Simulation summary

r2SCAN+rVV10 run on AgAuI2 (space group C2/m, #12) finished: unit cell volume = 261.3 Å³, number of formula units Z = 2, volume per atom = 32.66 Å³
r2SCAN0 run on Li2CdSiSe4 (space group I-42m, #121) finished: unit cell volume (Z = 2) = 377.6 Å³, volume per atom = 23.60 Å³
GFN1-xTB (tight binding) run on Ge3Si7 (space group R3m) finished: unit cell volume (hexagonal axes) = 677.2 Å³, number of formula units Z = 3
r²SCAN run on Y4SnGe3O14 (space group R-3m, #166) finished: unit cell volume (hexagonal axes) = 758.3 Å³, number of formula units Z = 3, volume per atom = 11.49 Å³
EAM (force field) run on MgTi3Fe4 (space group R-3m, #166) finished: unit cell volume (hexagonal axes) = 354.4 Å³, number of atoms in the cell = 24
MS0 run on NaAlS2 (space group I-42d, #122) finished: unit cell volume (16 atoms) = 359.8 Å³
GGA-PBEsol run on WMoRuO9 (space group P4mm, #99) finished: unit cell volume = 160.9 Å³, number of atoms in the cell = 12
GGA-PBEsol run on BaBi2O4 (space group Cmcm, #63) finished: unit cell volume = 478.1 Å³, number of atoms in the cell = 28, volume per atom = 17.08 Å³
DFT-LDA run on BeAg2SiTe2Se2 (space group C2) finished: unit cell volume (16 atoms) = 377.5 Å³
r²SCAN run on V2MoRu (space group Fm-3m, #225) finished: unit cell volume = 220.0 Å³, number of atoms in the cell = 16, volume per atom = 13.75 Å³
DFT-LDA run on Mn (manganese) (space group Im-3m, #229) finished: unit cell volume = 20.25 Å³, number of atoms in the cell = 2
r²SCAN run on CrNiRh (space group P4/mmm) finished: unit cell volume = 149.8 Å³, number of atoms in the cell = 12, volume per atom = 12.48 Å³
r2SCAN+rVV10 run on Re2C (space group P63/mmc, #194) finished: unit cell volume = 69.36 Å³, number of formula units Z = 2, volume per atom = 11.56 Å³
r²SCAN run on RbK2Cu3As2 (space group R-3m, #166) finished: unit cell volume (hexagonal axes) = 601.0 Å³, number of formula units Z = 3
GGA-PBEsol run on NaMg14Nb (space group P-6m2, #187) finished: unit cell volume = 353.8 Å³, number of formula units Z = 1
r2SCAN+rVV10 run on Pb2ThSe4 (space group I-42d, #122) finished: unit cell volume (Z = 4) = 745.1 Å³